Simulation summary

## Ag2Pb [P6/mmm, hexagonal]
PBE+D3(BJ) results
cell volume V: 64.48 Å³
number of formula units Z: 1

## Hg2SiTe4 [I-42m, tetragonal]
AM05 results
cell volume V (Z = 2): 477.6 Å³

## Mn5FeGe3 [P6_3/mcm, hexagonal]
r2SCAN results
cell volume V: 248.9 Å³
number of atoms in the cell: 18
volume per atom: 13.83 Å³

## Mo3NbS8 [Pmm2, orthorhombic]
GFN1-xTB (tight binding) results
cell volume V (12 atoms): 207.8 Å³

## FeCo2Ni4Au [Pmm2, orthorhombic]
EAM (force field) results
cell volume V: 94.16 Å³
number of atoms in the cell: 8

## NbP2 [C2/m]
LDA results
cell volume V: 185.8 Å³
number of atoms in the cell: 12

## CsSc(SeO3)2 [Pnma, orthorhombic]
vdW-DF2 results
cell volume V (Z = 4): 735.6 Å³

## La2CuGe6 [Amm2]
r2SCAN results
cell volume V (18 atoms): 386.6 Å³

## BaAu5 [P6/mmm]
MACE-MPA-0 (machine-learned potential) results
cell volume V: 143.1 Å³
number of atoms in the cell: 6

## Co21Ge2B6 [Fm-3m, cubic]
r2SCAN results
cell volume V: 1119 Å³
number of formula units Z: 4

## SbB3O6 [Pa-3, cubic]
r2SCAN results
cell volume V: 1444 Å³
number of atoms in the cell: 80
volume per atom: 18.05 Å³

## Cu2ZrO3 [P1]
r2SCAN results
cell volume V: 1039 Å³
number of formula units Z: 13

## Al2B3N4P [Imm2, orthorhombic]
MACE-MPA-0+D3(BJ) (machine-learned potential) results
cell volume V: 174.1 Å³
number of atoms in the cell: 20

## kappa-AlF3
r2SCAN results
cell volume V (40 atoms): 474.8 Å³

## InGa2AlP4 [Cm, monoclinic]
GFN1-xTB (tight binding) results
cell volume V (16 atoms): 366.6 Å³

## Sr2Pt3CuSi4 [P-4m2, tetragonal]
r2SCAN results
cell volume V: 181.2 Å³
number of formula units Z: 1

## ScCoIn2 [Cmcm, orthorhombic]
r2SCAN results
cell volume V: 305.4 Å³
number of atoms in the cell: 16

## Sr2CoAsO6 [I4/m]
PET-OMat-S (machine-learned potential) results
remark: not the ground state
cell volume V (Z = 2): 235.0 Å³

## KTl3Zn2B4O10 [P1]
r2SCAN results
cell volume V: 323.2 Å³
number of atoms in the cell: 20

## YP [F-43m, cubic]
PBE results
cell volume V: 249.0 Å³
number of formula units Z: 4

## Na3VB6O13 [P2_12_12_1, orthorhombic]
BEEF-vdW results
remark: it relaxed far from the starting structure
cell volume V: 1033 Å³
number of atoms in the cell: 92

## hexagonal MnNiGa [P6_3/mmc, hexagonal]
r2SCAN results
cell volume V: 77.70 Å³
number of atoms in the cell: 6

## Ta3NbPt12 [Fmm2, orthorhombic]
PET-OMat-S (machine-learned potential) results
cell volume V: 1017 Å³
number of formula units Z: 4

## Mg2Zn3STe4 [R3m, rhombohedral]
HISS results
cell volume V (hexagonal axes, 30 atoms): 855.0 Å³